First-principles data

amorphous Zn60In24W16 oxide was studied in r2SCAN+rVV10 (remark: a learned potential made the glass), where its Born effective charge averaged over In atoms equals 3.35 e, its Born effective charge averaged over O atoms equals -2.15 e, its Born effective charge averaged over W atoms equals 5.95 e and its Born effective charge averaged over Zn atoms equals 2.21 e. Within r2SCAN+rVV10, a-Si–B–O–N (24.4 at.% Si, 16.2 at.% B, 32.1 at.% O and 27.3 at.% N) (remark: a learned potential made the glass) is found to have a Born effective charge averaged over B atoms of 2.06 e, a Born effective charge averaged over N atoms of -2.04 e, a Born effective charge averaged over O atoms of -1.75 e and a Born effective charge averaged over Si atoms of 3.22 e. amorphous La₀.₇₇Lu₀.₂₃O₁.₂₀₆N₀.₁₉₆ was studied in r2SCAN+rVV10 (remark: a learned potential made the glass), where its Born effective charge averaged over La atoms equals 4.00 e, its Born effective charge averaged over Lu atoms equals 3.40 e, its Born effective charge averaged over N atoms equals -3.30 e and its Born effective charge averaged over O atoms equals -2.67 e. Within r2SCAN+rVV10, amorphous 50Bi₂O₃·50La₂O₃ (remark: a learned potential made the glass) is found to have a Born effective charge averaged over Bi atoms of 3.46 e, a Born effective charge averaged over La atoms of 4.17 e and a Born effective charge averaged over O atoms of -2.54 e. Within r2SCAN+rVV10, amorphous 65.8SiO₂·20.1Y₂O₃·14.1B₂O₃ (remark: a learned potential made the glass) is found to have a Born effective charge averaged over B atoms of 2.23 e, a Born effective charge averaged over O atoms of -1.80 e, a Born effective charge averaged over Si atoms of 3.27 e and a Born effective charge averaged over Y atoms of 3.59 e. Within r2SCAN+rVV10, amorphous 72.6ZrO₂·20.4Al₂O₃·7Nb₂O₅ (remark: a learned potential made the glass) is found to have a Born effective charge averaged over Al atoms of 3.08 e, a Born effective charge averaged over Nb atoms of 5.56 e, a Born effective charge averaged over O atoms of -2.36 e and a Born effective charge averaged over Zr atoms of 5.04 e.